Computed values

In₂GaAsSb₂ [I4̄m2] by PBEsol → conventional cell volume (Z = 2) 365.2 Å³, volume per atom 30.43 Å³
BeZn3Se4 [P-43m] by PBEsol → unit-cell volume (8 atoms) 167.0 Å³
K3SmGa3B12S12I [P6322] by HSEsol → unit cell volume (Z = 2) 1321 Å³
Ag₂SeTe [R3̄m] by PBEsol → unit cell volume (hexagonal axes) 258.8 Å³, number of formula units Z 3
Nb₂VS₆ [Cm] by HSE06+D3(BJ) → cell volume V 320.8 Å³, number of formula units Z 2
CaNiCu₄ [P6̄m2] by PBEsol → unit cell volume (6 atoms) 84.65 Å³
La6As3PSe2 [C2] by SevenNet-0 (machine-learned potential) → volume of the conventional unit cell (Z = 2) 693.3 Å³
Hf₂ZrIn₃ [Cmmm] by r2SCAN → unit cell volume (12 atoms) 258.5 Å³